Simulation summary

Formula & Space group & System & Theory & Calculated band gap [eV] & experiment \\
\hline
Zn$_{2}$BaO$_{3}$ & Cmc2$_{1}$, orthorhombic & - & DD-r2SCANH with spin-orbit coupling & 4.60 & - \\
CaZnGe2O6 & C2/c & - & hybrid DFT (HSE06) & 4.88 & - \\
PtAs$_{2}$ & Pa-3, cubic & with r2SCAN cell and atomic positions & r2SCANh & 0.69 & band gap = 0.8 eV (thermal gap) \\
cubic perovskite SrSiO$_{3}$ & - & - & GW (G0W0@r2SCAN) & 5.88 & - \\
AgHF$_{2}$ & P6$_{3}$/mmc, hexagonal & +1.6% (0001) biaxial strain & DFT (r2SCAN) & 1.99 & - \\
ordered In$_{0.5}$Ga$_{0.5}$P$_{0.5}$Sb$_{0.5}$ & P222$_{1}$, orthorhombic & constrained to the InGaPAs lattice & hybrid DFT (HSE06) & 0.76 & - \\
ordered LaAu$_{2}$Sn$_{1.5}$Ge$_{0.5}$ & P-4m2, tetragonal & - & hybrid DFT (HSE06) & 0.00 & - \\
Ga$_{3}$NiMn$_{2}$ & P4/mmm, tetragonal & - & WC & 0.00 & - \\